monoclinic La$_{2}$Rh$_{3}$Ir$_{3}$B$_{4}$ in P2/m; r²SCAN (remark: metallic, and in good metals electrons carry most of the heat); B/G ratio: 2.20; longitudinal sound velocity: 5.46 km/s; sound velocity v$_{T}$ (shear mode): 2.90 km/s; mean sound velocity v$_{m}$: 3.25 km/s; θ$_{D}$: 403 K; minimum lattice thermal conductivity: 1.1 W/m-K
hexagonal Nb$_{4}$B$_{2}$SnSe in P-6m2; r²SCAN; formation energy from the elements: -0.7 eV per atom
orthorhombic Y$_{2}$Cu$_{3}$Si in Pmm2; r²SCAN; elastic constant C$_{11}$: 88.4 GPa; elastic constant C$_{12}$: 64.0 GPa; elastic constant C$_{13}$: 80.9 GPa; elastic constant C$_{22}$: 190 GPa; elastic constant C$_{23}$: 74.6 GPa; elastic constant C$_{33}$: 164 GPa
triclinic Mn$_{5}$Fe$_{4}$O$_{12}$ in P-1; r2SCAN+U (remark: without scattering by spins); κ$_{ph}$,a (300 K, r2SCAN+U BTE): 12.35 W/m-K; lattice contribution to the thermal conductivity along b at 300 K (Peierls–Boltzmann equation, r2SCAN with a Hubbard U correction): 11.27 W/m-K; r²SCAN+U Boltzmann transport lattice thermal conductivity κ$_{lat}$ along [001] at 300 K: 12.43 W/m-K; lattice thermal conductivity along the most conductive direction at 300 K (BTE, r2SCAN+U): 12.95 W/m-K; average lattice thermal conductivity of the isotopically pure crystal at 300 K (BTE, r2SCAN+U): 11.94 W/m-K